First-principles data

Within r2SCAN, AgHg₂GaF₆ (P1̄, No. 2) is found to have a volume of the unit cell (10 atoms) of 145.9 Å³.